Simulation summary

Sc9Al3O2 [P-3m1, No. 164] was studied in DFT-r2SCAN, where its volume of the conventional unit cell (14 atoms) equals 255.9 Å³ and its volume per atom equals 18.28 Å³.